Simulation summary

crystal; symmetry; theory; remark; magnetic moment [μB/formula unit]
FeFr3F6; Fm-3m, no. 225; DFT-PBEsol; other calculations of this phase find no net moment; 5.0